| Formula | Space group | Method | Result |
|---|---|---|---|
| K2BiF8 | C2/m | HSE06 | magnitude of the largest F magnetic moment within atomic spheres 0.48 μB |
| Bi₂AgF₁₂ | P-1, no. 2 | HSE06 | magnitude of the largest Ag magnetic moment within atomic spheres 0.66 μB |
| YbNaP₂S₆ | P-1, no. 2 | HSE06 | magnitude of the largest Yb magnetic moment within atomic spheres 0.97 μB |
| VTl₂F₆ | Immm, no. 71 | HSE06 | magnitude of the largest V magnetic moment within atomic spheres 0.78 μB |